Within r2SCAN+rVV10 with HSE06 band edges, V$_{S}$ in Rb1 S2 Sb1 in P$\bar{1}$ (lattice site 2i, frac. coords [0.33, 0.98, 0.37]) (remark: further charges may be stable) is found to have a transition level ε(+2/+1) measured from the VBM of 0.86 eV, a transition level ε(+2/+1) measured down from the CBM of 1.83 eV, a transition level ε(+1/0) measured from the VBM of 1.01 eV and a transition level ε(+1/0) measured down from the CBM of 1.68 eV.

Within r²SCAN, Ru2 U1 Zn20 in Fd$\bar{3}$m is found to have a minimum ruthenium–zinc bond distance d$_{min}$ of 2.50 Å, a nearest-neighbour Zn–Zn distance of 2.62 Å and a minimum uranium–zinc bond distance d$_{min}$ of 3.05 Å.